Compound & Symmetry & Theory & Result \\
\hline
CsTl2UBr6 & P21/c & r2SCAN+U & sizes of spin moments (with spin-orbit coupling, U) 2.67 μB; net spin moment (with spin-orbit coupling) 2.90 μB per formula unit \\
Ca$_{2}$CrTaO$_{6}$ & P2$_{1}$/c, monoclinic & r2SCAN+U & sizes of spin moments (with spin-orbit coupling, Cr) 2.40 μB \\
CsWOBr4 & C2 & r2SCAN+U+rVV10 & sizes of spin moments (with spin-orbit coupling, W) 0.34 μB \\
V$_{4}$FePt$_{5}$ & P4/mmm, tetragonal & DFT-r2SCAN & sizes of spin moments (with spin-orbit coupling, Fe) 3.26 μB \\
UVN$_{2}$ & Pnma, orthorhombic & DFT-r2SCAN & sizes of spin moments (with spin-orbit coupling, U) 0.91 μB; sizes of spin moments (with spin-orbit coupling, V) 0.59 μB \\
KNiPaS$_{4}$ & P$\bar{1}$, triclinic & DFT-r2SCAN & sizes of spin moments (with spin-orbit coupling, Ni) 1.25 μB \\
La$_{2}$MnNi$_{3}$Sb$_{4}$ & P$\bar{4}$m2, tetragonal & DFT-r2SCAN & sizes of spin moments (with spin-orbit coupling, Mn) 3.82 μB \\
PtPuBr$_{6}$ & C2/m, monoclinic & r2SCAN+rVV10 & sizes of spin moments (with spin-orbit coupling, Pu) 4.06 μB \\
Ta3Fe2 & P4/mmm & DFT-r2SCAN & sizes of spin moments (with spin-orbit coupling, Fe) 1.69 μB; net spin moment (with spin-orbit coupling) 1.97 μB per formula unit \\
Sc$_{6}$NpO$_{12}$ & R$\bar{3}$, rhombohedral & DFT-r2SCAN & sizes of spin moments (with spin-orbit coupling, Np) 0.93 μB; net spin moment (with spin-orbit coupling) 0.94 μB per formula unit \\
NaTl2Cu2F7 & I4/mmm & DFT-r2SCAN & sizes of spin moments (with spin-orbit coupling, Cu) 0.74 μB \\
La$_{2}$GdMg$_{3}$Pt$_{2}$Au & Amm2, orthorhombic & DFT-r2SCAN & sizes of spin moments (with spin-orbit coupling, Gd) 7.12 μB \\
HfMnB$_{4}$ & P6/mmm, hexagonal & DFT-r2SCAN & sizes of spin moments (with spin-orbit coupling, Mn) 2.87 μB \\
SrAlCmO4 & I4mm & DFT-r2SCAN & sizes of spin moments (with spin-orbit coupling, Cm) 6.27 μB \\